First-principles data

Calculations on Al4Nb7Mo (space group I4/mmm) with HSE06 yield a unit-cell volume of 403.6 Å³ and a number of formula units Z of 2.
With RPBE, we obtain for Li2O (space group Pn-3m) a cell volume (6 atoms) of 77.46 Å³.
Calculations on In3GaN4 (space group R-3m) with r2SCAN yield a cell volume V (hexagonal axes) of 284.5 Å³ and a number of formula units Z of 3.
Calculations on BaAg2Br4 (space group I-42d) with r2SCAN+rVV10 yield a conventional cell volume of 855.7 Å³ and a number of atoms in the cell of 28.
With r2SCAN, we obtain for Cs2LiPS4 (space group C2) a cell volume of 490.7 Å³, a number of atoms in the cell of 16 and a volume per atom of 30.67 Å³.
Calculations on CaIrBO5 (space group P-1) with r2SCAN yield a unit cell volume (Z = 2) of 166.4 Å³.
With LDA, we obtain for Cd2HgSSe2 (space group P3m1) a unit cell volume of 159.9 Å³ and a number of atoms in the cell of 6.
With PBEsol, we obtain for LaBi2AlO6 (space group R3) a cell volume V (hexagonal axes) of 424.9 Å³ and a number of atoms in the cell of 30.
With r2SCAN, we obtain for Dy3Mn2Si3 (space group Cmcm) a unit-cell volume of 626.9 Å³ and a number of atoms in the cell of 32.
With r2SCAN+D3(BJ), we obtain for KSnFI2 (space group P21/m) a unit-cell volume of 317.7 Å³, a number of formula units Z of 2 and a volume per atom of 31.77 Å³.
Calculations on Sc2SbP (space group R-3m) with r2SCAN yield a unit cell volume (hexagonal axes) of 262.4 Å³ and a number of formula units Z of 3.
With PBEsol, we obtain for CaLaCu2As2 (space group P-3m1) a volume of the unit cell (6 atoms) of 120.3 Å³ and a volume per atom of 20.06 Å³.
Calculations on CsNbF3 (space group Pm-3m) with GAM yield a volume of the conventional unit cell (Z = 1) of 89.37 Å³.
With PBEsol, we obtain for CdHg2SSe2 (space group Imm2) a unit cell volume of 330.6 Å³ and a number of formula units Z of 2.
With r2SCAN, we obtain for BaSrF2 (space group R-3m) a cell volume (hexagonal axes) of 340.1 Å³, a number of formula units Z of 3 and a volume per atom of 28.34 Å³.
With PET-MAD-S 1.6 (machine-learned potential), we obtain for TiWCN (space group Pmm2) a unit cell volume (4 atoms) of 40.78 Å³.
With r2SCAN, we obtain for paraelectric LiTaO3 a unit cell volume (hexagonal axes) of 318.2 Å³ and a number of atoms in the cell of 30.
Calculations on Ga5C4 (space group P-1) with r2SCAN yield a unit cell volume of 805.1 Å³, a number of atoms in the cell of 54 and a volume per atom of 14.91 Å³.
With r2SCAN, we obtain for NaCl3 (space group Cmcm) a unit-cell volume of 424.2 Å³ and a number of formula units Z of 4.
Calculations on ZrFe4Si2 (space group Pnnm) with r2SCAN yield a cell volume (Z = 2) of 188.0 Å³.
With HSE06, we obtain for K2PbHgCl6 (space group R3) a unit-cell volume (hexagonal axes) of 936.8 Å³ and a number of atoms in the cell of 30.
With HSE06, we obtain for Al4P3Sb (space group Amm2) a unit-cell volume of 359.6 Å³ and a number of formula units Z of 2.
With r2SCAN, we obtain for HfMn3Co3Ru (space group R-3m) a conventional cell volume (hexagonal axes) of 315.6 Å³ and a number of atoms in the cell of 24.
With r2SCAN+U, we obtain for Ba3CoNb2O9 (space group P-3m1) a unit cell volume (Z = 1) of 206.1 Å³.
Calculations on Ru2Cu (space group I4/mmm) with r2SCAN yield a cell volume V (6 atoms) of 78.22 Å³.
Calculations on Ti2TaSi6 (space group C222) with PET-OMAD-S (machine-learned potential) yield a cell volume of 251.6 Å³ and a number of atoms in the cell of 18.
With r2SCAN, we obtain for Sr7CaMg2Zn6 (space group Fmm2) a conventional cell volume of 1937 Å³ and a number of atoms in the cell of 64.
Calculations on Zn4S3Se (space group Pmm2) with PET-MAD-S 1.6 (machine-learned potential) yield a unit cell volume of 162.7 Å³ and a number of atoms in the cell of 8.
Calculations on CaHfGeO5 (space group C2/c) with SevenNet-0 (machine-learned potential) yield a unit cell volume (Z = 4) of 436.0 Å³.
Calculations on CuGeSe3 (space group C2/m) with r2SCAN+rVV10 yield a unit cell volume (Z = 4) of 458.8 Å³.
Calculations on Li3Sc3Nb2C4 (space group R-3m) with PBEsol yield a volume of the conventional unit cell (hexagonal axes, Z = 3) of 544.3 Å³.
With PBEsol, we obtain for CeYLi4In2 (space group P4/mmm) a volume of the conventional unit cell (Z = 1) of 159.7 Å³ and a volume per atom of 19.97 Å³.